Calculated properties

Experimentally, MgCN2 (R-3m) has a formation enthalpy of -60.3 kcal/mol (298 K). r²SCAN+rVV10 predicts that MgCN<sub>2</sub> (I-42d, no. 122) has a formation energy of -0.25 eV per atom. r²SCAN gives ScSn (Cmcm, no. 63) a states at the Fermi level of 0.57 per eV per atom. Boltzmann equation in r²SCAN gives CaBe<sub>2</sub>As<sub>2</sub> (P-3m1, no. 164) a share of the lattice thermal conductivity that is tunnelling between modes at 300 K by the Boltzmann equation in r2SCAN of 0.41 %, a ratio of the best direction's lattice thermal conductivity to the worst's at 300 K by the Boltzmann equation in r2SCAN of 1.97, a lattice thermal conductivity in its worst direction at 300 K by the Boltzmann equation in r2SCAN of 15.76 W/(m K), a mean width of the phonons, as a share of their frequency, at 300 K by the Boltzmann equation in r2SCAN of 0.60 % and a mean lattice thermal conductivity in r2SCAN at 300 K of 26.0 W/(m K). r²SCAN+U gives CsCuFeF<sub>6</sub> (P1, no. 1) a volume of 15.6 Å³ per atom. r²SCAN+rVV10 gives Li<sub>2</sub>ZnGeBr<sub>6</sub> (P1, no. 1) a volume of 26.7 Å³ per atom. r²SCAN with spin–orbit coupling gives free carriers (electrons) in LaPdSbO<sub>6</sub> (P312, no. 149) a Seebeck coefficient at 900 K (doping 1e+18 per cm³) of -810 μV/K, a Seebeck coefficient at 900 K (doping 1e+19 per cm³) of -612 μV/K, a Seebeck coefficient at 900 K (doping 1e+20 per cm³) of -414 μV/K and a Seebeck coefficient at 900 K (doping 1e+21 per cm³) of -218 μV/K. r²SCAN+U+rVV10 gives Tl<sub>2</sub>MnSnCl<sub>6</sub> (R-3, no. 148) an electrons per atom (filled shells, Tl 6s) of 2.0, a band centre from the valence band top (filled shells, Tl 6s) of -4.00 eV, an electrons per atom (filled shells, Tl 6p) of 0.7, an electrons per atom (filled shells, Mn 3d) of 5.2, a band centre from the valence band top (filled shells, Mn 3d) of -3.41 eV and an electrons per atom (filled shells, Sn 5s) of 1.9. r²SCAN+rVV10 predicts that La<sub>4</sub>BiPSe<sub>2</sub> (P2/m, no. 10) has a plasma frequency of 3.40 eV, a rms Fermi velocity of 5.48 ×10⁵ m/s, a resistivity times mean free path of 24.3 ×10⁻¹⁶ Ω m², a lowest plasma frequency of 3.14 eV, a highest plasma frequency of 3.66 eV and a resistivity times mean free path along best axis of 21.6 ×10⁻¹⁶ Ω m².